DFT results

AgHfSc4 (P4/mmm, tetragonal) | r²SCAN | field gradient Vzz (Hf): 7.13 ×10²¹ V/m² | field gradient's asymmetry (Hf): 0.00 | quadrupole coupling size (Hf): 581 MHz | highest NQR line (Hf): 124 MHz | field gradient Vzz (Ag): -2.81 ×10²¹ V/m² | field gradient's asymmetry (Ag): 0.00
Al12NiCu (R-3, rhombohedral) | LDA | density of states within about 0.4 eV of the Fermi level: 0.395 states/eV per atom
La6InGa (P-6m2), at 1 GPa | r²SCAN | lattice constant a: 7.201 Å | lattice constant c: 5.466 Å | density: 6.888 g/cm³ | mean distance to the nearest neighbour: 3.290 Å | shortest distance from Ga to its first shell of neighbours: 3.312 Å | longest distance from Ga to its first shell of neighbours: 3.604 Å
Sc2MnO4 (Fd-3m, cubic) | r2SCAN+U | isochoric specific heat at 298 K: 0.648 J/(g K)